Calculated properties

Sc4TiRu5 in P4/mmm; DFT (r2SCAN); free-carrier plasma energy without interband screening 6.44 eV; minimum unscreened plasma energy over polarizations 5.86 eV; lowest plasmon energy ħω_pl 11.12 eV; αs (opaque sample) 41 %; fraction of daylight transmitted by a 10-nm-thick film 27 %; width of the energy range where the principal components of Re ε differ in sign 0.00 eV